{"formula": "sulvanite-type NbCu₃S₄", "case": "temperature: 600, bands: hse06, carriers: electrons, doping: 21", "xc": "AMSET (r²SCAN's bands fitted to HSE06's, with spin-orbit coupling)", "Seebeck coefficient with 10²¹ electrons per cm³ at 600 K by AMSET [μV/K]": -125, "peak power factor with electrons at 600 K by AMSET [μW/(cm K²)]": 44.6, "peak figure of merit with electrons at 600 K for an assumed lattice": 1.50}